At the r²SCAN+U level, NiCuSrF$_6$ [C2] shows an energy above hull (E$_{hull}$) of 42 meV atom⁻¹ and a density ρ of 4.27 g/cm^3.

According to r²SCAN, LiRhTiO4 [Imma] has an electron density-of-states effective mass of 4.8 m0, an effective conduction band density of states (300 K) of 2.6e+20 per cm³, an energy separation between the two lowest conduction bands of 0.02 eV, a hole mass of 1.9 m0, a m*$_{DOS}$,h of 2.0 m0 and a N$_V$ (300 K) of 7e+19 per cm³.

According to r²SCAN, AlGa$_2$Ir$_2$FeZr$_3$ [Cm] has a local magnetic moment on Fe of 2.24 Bohr magnetons.

At the r²SCAN level, InAuSr [Pnma] shows an imaginary part of the interband dielectric function at 3 eV of 9.6 and an imaginary part of the interband dielectric function at 5 eV of 5.0.

According to r²SCAN, HgPdRh2O6 [Cmmm] has an oxygen 2p occupation number per atom of 4.9 and an occupied O 2p band centre relative to E$_F$ of -4.06 eV.

At the GGA-PBEsol level, CdMgO$_2$ [Pmmn] shows a volume per atom of 11.3 Å3/atom.

At the r²SCAN+rVV10 level, C$_7$H$_5$N [C2/c] shows a carbon 2p occupation number per atom of 2.8, a C 2p-band center vs. VBM (occupied states) of -4.06 eV, a hydrogen 1s occupation number per atom of 0.7, a H 1s-band center vs. VBM (occupied states) of -5.77 eV, a nitrogen 2p occupation number per atom of 3.6 and a N 2p-band center vs. VBM (occupied states) of -3.01 eV.

At the AM05 level, Cr$_3$Si [Pm$\bar{3}$n] shows a density of electronic states g(E) within roughly 0.2 eV on either side of the Fermi level of 0.677 states/eV per atom.

At the r²SCAN level, a Ba$_3$In electrode on a-HfO$_2$ (remark: a learned potential made the glass; this method failed a lab check: effective work function on HfO₂) shows an effective work function of the metal on the dielectric of 3.155 eV.

At the r²SCAN level, V8FeCoZn2 [I4/mmm] (remark: doubtful) shows a K$_0$ of 157 GPa.

According to r²SCAN+U, Co$_3$OF$_5$ [P2$_1$] has a magnetization M of 0.00 μB/atom.

At the r²SCAN+U level, Ti$_2$LiO$_4$ [C2/m] shows a K$_0$ of 151 GPa.

According to r²SCAN, the 119Sn Mössbauer spectrum of Ti3SnB [Pm-3m] has a Sn isomer shift relative to CaSnO$_3$ or SnO$_2$ of 1.52 mm/s and a quadrupolar splitting for Sn of 0.00 mm/s.

According to HSE06 with spin–orbit coupling, Zn$_2$Cu$_3$Ca$_4$P$_5$ [P6$_3$/mmc] has a thermopower of the undoped material at room temperature assuming DOS-proportional scattering of 943 μV K⁻¹, a thermopower of the undoped material at 600 K assuming DOS-proportional scattering of 524 μV K⁻¹ and a thermopower of the undoped material at 900 K assuming DOS-proportional scattering of 368 μV K⁻¹.

At the r²SCAN level, ZnPdNiCa$_2$ [Imm2] shows an absolute value of eQV_zz/h at the nickel nucleus of 17.6 MHz, a frequency of the uppermost Ni NQR line of 9.32 MHz, an EFG tensor eigenvalue V$_{zz}$ for Pd of -12.8 ×10²¹ V/m², a (V$_{xx}$ − V$_{yy}$)/V$_{zz}$ at the Pd site of 0.69, an absolute value of eQV_zz/h at the palladium nucleus of 205 MHz and a frequency of the uppermost Pd NQR line of 57.0 MHz.

At the r²SCAN+rVV10 with HSE06 band edges level, a substitutional Co impurity at the In site (CoIn) in InBiBa$_2$S$_5$ [Cmc2$_1$] (in the growth that favours it most) (remark: further charges may be stable) shows a defect formation energy at the valence band maximum (q = +2) of 0.54 eV, a defect formation energy at the valence band maximum (q = +1) of 0.44 eV, a defect formation energy at the valence band maximum (q = 0) of 0.63 eV, a defect formation energy at the valence band maximum (q = -1) of 1.41 eV and a defect formation energy at the valence band maximum (q = -2) of 4.00 eV.

At the PET-OMAD-S (machine-learned potential) level, AgCsTe [P$\bar{6}$m2] shows a min. optical phonon freq. at Γ (imag. as negative) of 55.82 cm⁻¹.

At the r²SCAN+U level, CrMnY$_2$O$_6$ [P2$_1$/c] shows an yttrium 4d occupation number per atom of 1.2, an Y 4d-band center vs. VBM (occupied states) of -4.11 eV, a manganese 3d occupation number per atom of 4.9, a Mn 3d-band center vs. VBM (occupied states) of -4.09 eV, a chromium 3d occupation number per atom of 4.1 and a Cr 3d-band center vs. VBM (occupied states) of -2.62 eV.

At the r²SCAN level, the (100) surface of Rb3AuSn4 [Pmmn] (17.7 Å film) shows a computed band gap E$_g$ of 0.30 eV.

At the r²SCAN level, Sc$_3$Sb$_2$S [P$\bar{3}$m1] shows a Re(ε) at 633 nm of 4.4 and an Im(ε) at 633 nm of 14.

At the GGA-PBEsol level, AlGaInP$_3$ [C222$_1$] shows a min. optical phonon freq. at Γ (imag. as negative) of 70.65 cm⁻¹, an average high-frequency dielectric constant of 9.983, a lattice thermal conductivity at room temperature, averaged over x, y and z of 26.57 W/m·K, a Tr(κ$_L$)/3 at room temperature with zero isotopic mass variance of 26.80 W/m·K and a n$_∞$ (orientational average) of 3.160.

According to r²SCAN+rVV10, Pm-3m FeNi3(100) on Pnma TiSi(210) has a separation work of 4.41 J/m2, a shortest film–substrate distance of 2.20 angstrom and a contact potential V$_c$ of 0.343 eV.

At the HSE level, a Nb antisite on the Al site (NbAl) in NbAlBaO$_5$ [C2/c] (remark: further charges may be stable) shows a trap level E$_t$ − E$_v$ (2+/+) of 3.84 eV and a trap depth E$_c$ − E$_t$ (2+/+) of 0.64 eV.

At the r²SCAN level, Sc$_5$SiS$_5$ [C2/m] shows an elastic tensor component C$_{46}$ of -1.0 GPa.